Calculated properties

Ag2CoCrO4 (P-3m1) by r2SCAN → unit cell volume (Z = 1) 90.80 Å³, volume per atom 11.35 Å³